Calculated properties

ScSnF5 [Immm, orthorhombic] by r2SCAN => shear modulus 21.6 GPa, Young's modulus 58.6 GPa, Poisson ratio 0.36, density 3.55 g/cm³, hydrostatic bulk modulus 65.7 GPa, universal anisotropy index 13
chalcopyrite silver aluminium telluride by r2SCAN+rVV10 => shear modulus 17 GPa, Young's modulus 46 GPa
HgCd4S5 [R3m, rhombohedral] by r2SCAN => shear modulus 17 GPa, Young's modulus 45 GPa
Ti3NbZn [C2/m] by r2SCAN => shear modulus 37.4 GPa, Young's modulus 101 GPa, Poisson ratio 0.35, density 5.97 g/cm³, hydrostatic bulk modulus 109 GPa, universal anisotropy index 1.1
copper(II) orthovanadate [P21/c, monoclinic] by r2SCAN+U => shear modulus 46 GPa, Young's modulus 117 GPa
vanadyl difluoride [C2, monoclinic] by r2SCAN+U => shear modulus 43.0 GPa, Young's modulus 88.3 GPa, Poisson ratio 0.03, density 3.49 g/cm³, hydrostatic bulk modulus 25.0 GPa, universal anisotropy index 2.3 [experiment: VOF2 (phase not stated): density 3.396 g/cm³ (293 K, pycnometry)]
CrRuAs [P-62m, hexagonal] by r2SCAN => shear modulus 85.3 GPa, Young's modulus 220 GPa, Poisson ratio 0.29, density 8.57 g/cm³, hydrostatic bulk modulus 175 GPa, universal anisotropy index 0.05
CoZn3 [I4/mmm, tetragonal] by r2SCAN => shear modulus 57 GPa, Young's modulus 149 GPa
Li3GaBi2 [Ibam, orthorhombic] by r2SCAN+rVV10 => shear modulus 17 GPa, Young's modulus 42 GPa
SrZnOTe [Pnma, orthorhombic] by r2SCAN => shear modulus 23.9 GPa, Young's modulus 62.2 GPa, Poisson ratio 0.30, density 5.19 g/cm³, hydrostatic bulk modulus 50.0 GPa, universal anisotropy index 1.3
Cu8O7 [I-4m2] by r2SCAN => shear modulus 23.1 GPa, Young's modulus 65.7 GPa, Poisson ratio 0.42, density 6.16 g/cm³, hydrostatic bulk modulus 132 GPa, universal anisotropy index 10
W3MoTe2Se6 [P3m1, trigonal] by r2SCAN+rVV10 => shear modulus 36.2 GPa, Young's modulus 87.2 GPa, Poisson ratio 0.20, density 8.73 g/cm³, hydrostatic bulk modulus 38.2 GPa, universal anisotropy index 3.7
Au2InGaTe4 [I-4, tetragonal] by r2SCAN+rVV10 => shear modulus 17.7 GPa, Young's modulus 47.8 GPa, Poisson ratio 0.35, density 7.26 g/cm³, hydrostatic bulk modulus 54.2 GPa, universal anisotropy index 0.87
Ta3Mo2Ir [Cmmm] by r2SCAN => shear modulus 117 GPa, Young's modulus 305 GPa, Poisson ratio 0.30, density 15.6 g/cm³, hydrostatic bulk modulus 260 GPa, universal anisotropy index 0.21
AlSeBr [P63mc] by r2SCAN+rVV10 => shear modulus 15 GPa, Young's modulus 37 GPa
NaLiTlMgSbSe4 [P63mc, hexagonal] by r2SCAN => shear modulus 19 GPa, Young's modulus 49 GPa
YCr2B6 [Immm] by r2SCAN => shear modulus 185.5 GPa, Young's modulus 427 GPa
Tb3CuAl3Ge2 [P-62m, hexagonal] by r2SCAN => shear modulus 56.5 GPa, Young's modulus 140 GPa, Poisson ratio 0.24, density 7.19 g/cm³, hydrostatic bulk modulus 89.6 GPa, universal anisotropy index 0.70
Pt2PdSb [P4/mmm, tetragonal] by r2SCAN => shear modulus 18.4 GPa, Young's modulus 53.5 GPa, Poisson ratio 0.45, density 15.6 g/cm³, hydrostatic bulk modulus 191 GPa, universal anisotropy index 5.2
Mg2CdZn2Te5 [C2] by r2SCAN => shear modulus 17 GPa, Young's modulus 46 GPa
HfTi3C4 [Pm-3m, cubic] by r2SCAN => shear modulus 190 GPa, Young's modulus 455 GPa, Poisson ratio 0.20, density 7.12 g/cm³, hydrostatic bulk modulus 253 GPa, universal anisotropy index 0.01
TaNbO5 [Pnma, orthorhombic] by r2SCAN => shear modulus 40.8 GPa, Young's modulus 109 GPa, Poisson ratio 0.33, density 4.70 g/cm³, hydrostatic bulk modulus 108 GPa, universal anisotropy index 0.32
LiNbN2 [Pnma, orthorhombic] by r2SCAN => shear modulus 63 GPa, Young's modulus 160 GPa
YZnSi [P-6m2, hexagonal] by r2SCAN => shear modulus 71.9 GPa, Young's modulus 171 GPa, Poisson ratio 0.19, density 5.15 g/cm³, hydrostatic bulk modulus 90.1 GPa, universal anisotropy index 0.12
Ca6Bi2S9 [C2/c, monoclinic] by r2SCAN => shear modulus 35 GPa, Young's modulus 86 GPa
La3Ag [P4/mmm] by r2SCAN => shear modulus 14.5 GPa, Young's modulus 37.2 GPa, Poisson ratio 0.29, density 6.75 g/cm³, hydrostatic bulk modulus 28.8 GPa, universal anisotropy index 1.4
SrGaSi [P63/mmc, hexagonal] by r2SCAN => shear modulus 45.4 GPa, Young's modulus 108 GPa, Poisson ratio 0.19, density 4.30 g/cm³, hydrostatic bulk modulus 54.5 GPa, universal anisotropy index 0.28
huntite-type neodymium iron borate by r2SCAN+U => shear modulus 56 GPa, Young's modulus 152 GPa
HfCuSiAs [P4/nmm, tetragonal] by r2SCAN => shear modulus 81 GPa, Young's modulus 203 GPa
Mn3GeN [Cmcm, orthorhombic] by r2SCAN => shear modulus 61 GPa, Young's modulus 146 GPa
Cu5ZnP [P4/mmm, tetragonal] by r2SCAN => shear modulus 48 GPa, Young's modulus 130 GPa
V2MoO8 [C2/m] by r2SCAN => shear modulus 81 GPa, Young's modulus 209 GPa